Simulation summary

sodium lithium palladium fluoride NaLiPdF<sub>5</sub> (space group C2/c) / r2SCAN / hole mass (along [101]): 0.79 m_e
La3AsS6 (space group Cmc21) / r²SCAN+rVV10 / hole mass (along c): 0.72 m_e / hole mass (along a): 2.5 m_e / hole mass (along b): 3.2 m_e
Ba<sub>3</sub>Ti<sub>3</sub>O<sub>6</sub>(BO<sub>3</sub>)<sub>2</sub> (space group P-62m) / r2SCAN / hole mass (in the ab plane): 12 m_e / hole mass (along c): 2.6 m_e
ReClF<sub>3</sub> (space group P-1) / r²SCAN+rVV10 / hole mass (at 13° from the normal to the bc plane): 12 m_e / hole mass (at 23° from b): 25 m_e
potassium vanadium sulfide KV<sub>5</sub>S<sub>8</sub> (space group Cm) / r2SCAN / hole mass (along b): 1.2 m_e / hole mass (at 2° from [10−1]): 1.8 m_e / hole mass (at 25° from the normal to the ab plane): 6.0 m_e
NpO(AsO<sub>4</sub>) (space group C2/c) / r2SCAN / hole mass (along [101]): 6.3 m_e / hole mass (along b): 7.2 m_e
SrLaMnRuO<sub>6</sub> (space group Pc) / r²SCAN+U / hole mass (at 17° from a): 0.71 m_e / hole mass (across that direction): 1.1 m_e
cesium lithium iron oxide Cs<sub>3</sub>LiFeO<sub>4</sub> (space group Cc) / r²SCAN+U / hole mass (at 13° from [101]): 5.8 m_e / hole mass (along b): 6.9 m_e / hole mass (at 13° from [10−1]): 22 m_e
MgGaAlTe<sub>2</sub>Se<sub>2</sub> (space group P1) / r²SCAN+rVV10 / hole mass (at 23° from [1−11]): 0.48 m_e / hole mass (at 21° from the normal to the bc plane): 2.1 m_e / hole mass (at 18° from [011]): 3.0 m_e
alpha-lithium gallate / r2SCAN / hole mass (in the ab plane): 1.7 m_e / hole mass (along c): 1.3 m_e
Tl2BeGeTe4 (space group I-42m) / r²SCAN+rVV10 / hole mass (in the ab plane): 0.38 m_e / hole mass (along c): 3.8 m_e
RbCr(CO<sub>3</sub>)<sub>2</sub> (space group R-3) / r²SCAN+U / hole mass (in the ab plane): 4.5 m_e / hole mass (along c): 34 m_e
sodium indium chromium selenide Na<sub>3</sub>InCr<sub>2</sub>Se<sub>6</sub> (space group C2/m) / r2SCAN / hole mass (along b): 1.0 m_e / hole mass (at 6° from a): 1.2 m_e / hole mass (at 6° from the normal to the ab plane): 4.0 m_e
lead manganese oxide PbMn<sub>2</sub>O<sub>6</sub> (space group P-31m) / r²SCAN+U / hole mass (in the ab plane): 5.3 m_e / hole mass (along c): 4.2 m_e
C<sub>4</sub>H<sub>6</sub>Cl<sub>4</sub>Cu<sub>4</sub>N<sub>4</sub> (space group P2<sub>1</sub>/c) / r²SCAN+rVV10 / hole mass (at 5° from c): 3.9 m_e / hole mass (at 5° from the normal to the bc plane): 4.8 m_e / hole mass (along b): 5.1 m_e
SnGe<sub>4</sub>O<sub>9</sub> (space group C2) / r2SCAN / hole mass (at 5° from the normal to the bc plane): 2.0 m_e / hole mass (along b): 5.5 m_e / hole mass (at 5° from c): 11 m_e
Li<sub>2</sub>MgGeS<sub>4</sub> (space group Pmn2<sub>1</sub>) / r2SCAN / hole mass (along a): 0.68 m_e / hole mass (along c): 3.9 m_e / hole mass (along b): 19 m_e
CaVSi<sub>2</sub>O<sub>6</sub> (space group C2/c) / r²SCAN+U / hole mass (at 12° from a): 32 m_e / hole mass (along b): 41 m_e
Th<sub>2</sub>SbON (space group I-4m2) / r2SCAN / hole mass (in the ab plane): 0.24 m_e / hole mass (along c): 1.4 m_e
ordered Ba<sub>0.5</sub>Ca<sub>2.5</sub>As<sub>2</sub> (space group C2/m) / r²SCAN+rVV10 / hole mass (at 3° from c): 0.45 m_e / hole mass (along b): 0.97 m_e / hole mass (at 3° from the normal to the bc plane): 6.4 m_e
C<sub>13</sub>H<sub>10</sub>FNO<sub>4</sub>S (space group Pc) / r²SCAN+rVV10 / hole mass (along a): 1.7 m_e / hole mass (along b): 10 m_e / hole mass (along c): 22 m_e
barium platinum selenide Ba<sub>2</sub>PtSe (space group P4/mmm) / r²SCAN+rVV10 / hole mass (in the ab plane): 0.35 m_e / hole mass (along c): 0.62 m_e
ordered Cs<sub>0.5</sub>Rb<sub>0.5</sub>AuO (space group Amm2) / r²SCAN+rVV10 / hole mass (along a): 0.19 m_e / hole mass (along c): 12 m_e / hole mass (along b): 19 m_e
rubidium sodium selenide RbNaSe (space group P4/nmm) / r²SCAN+rVV10 / hole mass (in the ab plane): 1.4 m_e / hole mass (along c): 8.7 m_e
FrCm(SO<sub>4</sub>)<sub>2</sub> (space group P-3) / r2SCAN / hole mass (in the ab plane): 7.6 m_e
nickel oxide Ni<sub>5</sub>O<sub>8</sub> (space group C2/m) / r²SCAN+U / hole mass (at 15° from the normal to the bc plane): 2.8 m_e / hole mass (along b): 5.1 m_e / hole mass (at 15° from c): 11 m_e
K<sub>3</sub>SiF<sub>7</sub> (space group P4/mbm) / r2SCAN / hole mass (in the ab plane): 6.7 m_e / hole mass (along c): 12 m_e
cesium rubidium gold phosphide Cs<sub>2</sub>Rb<sub>3</sub>AuP<sub>2</sub> (space group P6<sub>3</sub>/mmc) / r²SCAN+rVV10 / hole mass (in the ab plane): 1.9 m_e / hole mass (along c): 0.76 m_e
BaGeTe3 (space group C2/m) / r²SCAN+rVV10 / hole mass (at 11° from [10−1]): 0.24 m_e / hole mass (along b): 0.84 m_e / hole mass (at 33° from [101]): 2.6 m_e
calcium thulium copper selenide CaTmCuSe<sub>3</sub> (space group Cmcm) / r2SCAN / hole mass (along c): 0.61 m_e / hole mass (along a): 0.84 m_e / hole mass (along b): 2.1 m_e
nickel aluminate (space group Imma) / r²SCAN+U / hole mass (along a): 0.86 m_e / hole mass (along b): 5.9 m_e
lanthanum fluorocarbonate (space group P-62m) / r2SCAN / hole mass (along c): 0.89 m_e